[r²SCAN] Ca2Pd4BiSb3 (P-4m2, tetragonal): interband part of Im ε(ω) at a photon energy of 3 eV = 8.9, interband part of Im ε(ω) at a photon energy of 5 eV = 7.2
[r²SCAN] La2PdPt4Al3 (P-4m2, tetragonal): interband part of Im ε(ω) at a photon energy of 0.5 eV = 95, interband part of Im ε(ω) at a photon energy of 0.75 eV = 60, interband part of Im ε(ω) at a photon energy of 1 eV = 37, interband part of Im ε(ω) at a photon energy of 1.25 eV = 30, interband part of Im ε(ω) at a photon energy of 1.5 eV = 21, interband part of Im ε(ω) at a photon energy of 2 eV = 15
[r²SCAN] HfCu6Si2 (P4/mmm): interband part of Im ε(ω) at a photon energy of 0.5 eV = 87, interband part of Im ε(ω) at a photon energy of 0.75 eV = 58, interband part of Im ε(ω) at a photon energy of 1 eV = 36, interband part of Im ε(ω) at a photon energy of 1.25 eV = 26, interband part of Im ε(ω) at a photon energy of 1.5 eV = 20, interband part of Im ε(ω) at a photon energy of 2 eV = 11
[r²SCAN] Ti8Mo2Os (C2/m, monoclinic): interband part of Im ε(ω) at a photon energy of 0.5 eV = 100, interband part of Im ε(ω) at a photon energy of 0.75 eV = 62, interband part of Im ε(ω) at a photon energy of 1 eV = 43, interband part of Im ε(ω) at a photon energy of 1.25 eV = 36, interband part of Im ε(ω) at a photon energy of 1.5 eV = 30, interband part of Im ε(ω) at a photon energy of 2 eV = 21
[r²SCAN] ordered Hf0.75Zr0.25Ir3 (P4/mmm, tetragonal): interband part of Im ε(ω) at a photon energy of 3 eV = 24, interband part of Im ε(ω) at a photon energy of 5 eV = 16
[r²SCAN] Sr3Ge5 (P-62m, hexagonal): interband part of Im ε(ω) at a photon energy of 3 eV = 11, interband part of Im ε(ω) at a photon energy of 5 eV = 6.5
[r²SCAN] Cu3SiSe2S2 (C2): interband part of Im ε(ω) at a photon energy of 3 eV = 2.4, interband part of Im ε(ω) at a photon energy of 5 eV = 7.8
[r²SCAN] Y2NiIrSi4 (Amm2, orthorhombic): interband part of Im ε(ω) at a photon energy of 3 eV = 11, interband part of Im ε(ω) at a photon energy of 5 eV = 8.5
[r²SCAN] LaAu3Si (I4mm, tetragonal): interband part of Im ε(ω) at a photon energy of 0.5 eV = 23, interband part of Im ε(ω) at a photon energy of 0.75 eV = 24, interband part of Im ε(ω) at a photon energy of 1 eV = 32, interband part of Im ε(ω) at a photon energy of 1.25 eV = 36, interband part of Im ε(ω) at a photon energy of 1.5 eV = 39, interband part of Im ε(ω) at a photon energy of 2 eV = 12
[r²SCAN] Hf4GeAs (P4/mcc, tetragonal): interband part of Im ε(ω) at a photon energy of 3 eV = 15, interband part of Im ε(ω) at a photon energy of 5 eV = 9.9
[r²SCAN] MgZr2Rh3 (P4/mmm, tetragonal): interband part of Im ε(ω) at a photon energy of 3 eV = 13, interband part of Im ε(ω) at a photon energy of 5 eV = 12
[r²SCAN] HfNbAl (Imma): interband part of Im ε(ω) at a photon energy of 3 eV = 14, interband part of Im ε(ω) at a photon energy of 5 eV = 7.1
[r²SCAN] UMn2Ge2 (I4/mmm, tetragonal): interband part of Im ε(ω) at a photon energy of 0.5 eV = 42, interband part of Im ε(ω) at a photon energy of 0.75 eV = 29, interband part of Im ε(ω) at a photon energy of 1 eV = 29, interband part of Im ε(ω) at a photon energy of 1.25 eV = 21, interband part of Im ε(ω) at a photon energy of 1.5 eV = 17, interband part of Im ε(ω) at a photon energy of 2 eV = 19
[r²SCAN] Sr2Rh5B4 (Fmmm, orthorhombic): interband part of Im ε(ω) at a photon energy of 3 eV = 10, interband part of Im ε(ω) at a photon energy of 5 eV = 7.3
[r²SCAN] TaNb4W3 (Pmna): interband part of Im ε(ω) at a photon energy of 0.5 eV = 44, interband part of Im ε(ω) at a photon energy of 0.75 eV = 22, interband part of Im ε(ω) at a photon energy of 1 eV = 17, interband part of Im ε(ω) at a photon energy of 1.25 eV = 17, interband part of Im ε(ω) at a photon energy of 1.5 eV = 20, interband part of Im ε(ω) at a photon energy of 2 eV = 21
[r²SCAN] NdMg2Cu9 (P63/mmc, hexagonal): interband part of Im ε(ω) at a photon energy of 3 eV = 8.4, interband part of Im ε(ω) at a photon energy of 5 eV = 6.1
[r²SCAN] In5Ga2Sn5 (C2/m, monoclinic): interband part of Im ε(ω) at a photon energy of 3 eV = 6.5, interband part of Im ε(ω) at a photon energy of 5 eV = 1.5
[r²SCAN] Sc4Se3S2 (C2/m, monoclinic): interband part of Im ε(ω) at a photon energy of 3 eV = 3.9, interband part of Im ε(ω) at a photon energy of 5 eV = 7.8
[r²SCAN] Sr2RhCuZn6 (Fm-3m, cubic): interband part of Im ε(ω) at a photon energy of 0.5 eV = 30, interband part of Im ε(ω) at a photon energy of 0.75 eV = 22, interband part of Im ε(ω) at a photon energy of 1 eV = 20, interband part of Im ε(ω) at a photon energy of 1.25 eV = 25, interband part of Im ε(ω) at a photon energy of 1.5 eV = 16, interband part of Im ε(ω) at a photon energy of 2 eV = 14
[r²SCAN] CoGe2 (Pnnm, orthorhombic): interband part of Im ε(ω) at a photon energy of 3 eV = 23, interband part of Im ε(ω) at a photon energy of 5 eV = 12
[r²SCAN] Ca2Zn3Ga5 (P-4m2): interband part of Im ε(ω) at a photon energy of 3 eV = 22, interband part of Im ε(ω) at a photon energy of 5 eV = 6.1
[r²SCAN] Sc4NiCu2Ga (R-3m, rhombohedral): interband part of Im ε(ω) at a photon energy of 0.5 eV = 58, interband part of Im ε(ω) at a photon energy of 0.75 eV = 29, interband part of Im ε(ω) at a photon energy of 1 eV = 16, interband part of Im ε(ω) at a photon energy of 1.25 eV = 11, interband part of Im ε(ω) at a photon energy of 1.5 eV = 8.8, interband part of Im ε(ω) at a photon energy of 2 eV = 10
[r²SCAN] Ca2Cu4Ga3Sn (P-4m2, tetragonal): interband part of Im ε(ω) at a photon energy of 3 eV = 5.7, interband part of Im ε(ω) at a photon energy of 5 eV = 6.4
[r2SCAN+rVV10] Cs2Y2Bi2S (I4/mmm): interband part of Im ε(ω) at a photon energy of 3 eV = 7.4, interband part of Im ε(ω) at a photon energy of 5 eV = 5.3